Calculated properties

- SnAgSb [P4/nmm]: GGA-PBEsol volume of the conventional unit cell 146.8 Å³, number of formula units Z 2, volume per atom 24.47 Å³
- TiTaAu [No. 129]: HISS+SOC cell volume 102.4 Å³, number of atoms in the cell 6
- SrPdIn [No. 12]: GGA-PBEsol volume of the unit cell (12 atoms) 298.1 Å³
- Al₃As₂Sb [No. 156]: GGA-PBEsol conventional cell volume (12 atoms) 299.5 Å³, volume per atom 24.96 Å³
- Mg₄SeTe₃ [No. 160]: GGA-PBEsol volume of the unit cell (hexagonal axes) 755.4 Å³, number of formula units Z 3
- TaPd2Pt4 [C2/m]: r²SCAN volume of the conventional unit cell (Z = 2) 214.6 Å³, volume per atom 15.33 Å³
- RbV₂F₆ [No. 74]: r²SCAN+U volume of the conventional unit cell 565.9 Å³, number of formula units Z 4
- MgSnO₃ [No. 99]: MACE-MPA-0+D3(BJ) (machine-learned potential) unit cell volume 68.19 Å³, number of atoms in the cell 5
- Fe4CoSi [P4/mmm]: r²SCAN cell volume 68.43 Å³, number of formula units Z 1
- AgPd₃ [No. 221]: EAM (force field) volume of the conventional unit cell 60.69 Å³, number of atoms in the cell 4
- Ba₃SrAu₂O [No. 1]: GGA-PBEsol volume of the unit cell (Z = 2) 437.4 Å³
- Ga₂Mg₃Bi₃ [No. 69]: GGA-PBEsol unit cell volume (Z = 4) 780.6 Å³
- Fe2RhPdAl4 [R-3m]: r²SCAN+rVV10 cell volume (hexagonal axes) 305.5 Å³, number of formula units Z 3
- La₂CoP [No. 38]: r²SCAN cell volume V (Z = 2) 193.6 Å³
- TaAgPtPd [No. 119]: HSE unit cell volume (8 atoms) 126.2 Å³
- Th3P4-type Zr₃N₄: r²SCAN unit cell volume 311.1 Å³, number of atoms in the cell 28